- Ta$_2$W$_3$ in I4/mmm: DFT-r2SCAN unit cell volume (Z = 2) 166.0 Å³, volume per atom 16.60 Å³